rock-salt NaBr (Fm-3m, no. 225)
functional: HSE06
remark: of the electrons alone, at long wavelengths
refr. index: 1.64
n<sub>max</sub> − n<sub>min</sub>: 0.000
lab value: refractive index 1.615 (n_infinity, electronic long-wavelength limit)

BeO (F-43m, no. 216)
functional: r2SCAN
refr. index: 1.719
lab value: BeO (hexagonal, P63mc): refractive index 1.719 (293 K)

CuMgInTe<sub>3</sub> (C222<sub>1</sub>, no. 20)
functional: r²SCAN, of the electrons alone, at long wavelengths
refr. index: 2.931
n<sub>max</sub> − n<sub>min</sub>: 0.177

Cr<sub>2</sub>Ti<sub>2</sub>O<sub>7</sub> (P-1, no. 2)
functional: HSE06, on the structure from r²SCAN+U, of the electrons alone, at long wavelengths
refr. index: 2.346
n<sub>max</sub> − n<sub>min</sub>: 0.134

Ca<sub>2</sub>MnO<sub>4</sub> (I4<sub>1</sub>/acd, no. 142)
functional: HSE06, on the structure from r²SCAN+U, of the electrons alone, at long wavelengths
refr. index: 2.216
n<sub>max</sub> − n<sub>min</sub>: 0.046

CdCl2-type FeCl<sub>2</sub>
functional: PBEsol+U
remark: of the electrons alone, at long wavelengths, on the crystal relaxed again in that, with a U of 3.5 eV on Fe; relaxed again into space group R-3m
refr. index: 1.85
n<sub>max</sub> − n<sub>min</sub>: 0.300
lab value: refractive index 1.57 (lawrencite, at 589 nm)

La2Ti2O7 (P21)
functional: r²SCANh, of the electrons alone, at long wavelengths
refr. index: 2.205
n<sub>max</sub> − n<sub>min</sub>: 0.094

Tm2W3O12 (Pba2)
functional: r²SCANh, of the electrons alone, at long wavelengths
refr. index: 1.742
n<sub>max</sub> − n<sub>min</sub>: 0.040